Simulation summary

We ran r2SCAN+D3(BJ) on orthorhombic carbon diselenide (CSe2) in Cmce, #64 (under 2 GPa) and found that its V/N is 24.4 Å^3/atom. When triclinic Bi5MnFe4O15 in P1, #1 is calculated with r2SCAN+U, the V/N is 12.5 Å^3/atom. We ran MACE-MPA-0+D3(BJ) (machine-learned potential) on monoclinic MgNbVO2F8 in Cm, #8 (remark: doubtful: it relaxed to a cell whose proportions differ from the given one's by over 8%) and found that its V/N is 16.6 Å^3/atom. When triclinic C16H11Cl2CuN3O2 in P-1, #2 is calculated with r2SCAN+rVV10, the V/N is 10.6 Å^3/atom. We ran DFT-PBEsol on trigonal LiYbAg2Sb2 in P-3m1, #164 and found that its V/N is 21.3 Å^3/atom. We ran rVV10 on FeF4 in Cmmm (+1.5% uniaxial strain along [100]) (remark: not the ground state; doubtful: two programs disagree under rVV10) and found that its V/N is 12.6 Å^3/atom. When tetragonal Pd5PbP in P4/mmm, #123 is calculated with DFT-r2SCAN, the V/N is 16.1 Å^3/atom. We ran DFT-r2SCAN on tetragonal Ta3Mn3C in I41md, #109 and found that its V/N is 14.0 Å^3/atom. When Ag2SnSiTe4 in C2 is calculated with DFT-PBEsol, the V/N is 32.7 Å^3/atom. When tetragonal LaNi2Cu4 in I4/mmm, #139 is calculated with DFT-r2SCAN, the V/N is 14.1 Å^3/atom. When monoclinic Pa2BrCl8 in C2/m, #12 is calculated with r2SCAN+rVV10, the V/N is 34.3 Å^3/atom. When monoclinic Cs2LiPdF6 in C2/m, #12 is calculated with DFT-r2SCAN, the V/N is 17.5 Å^3/atom.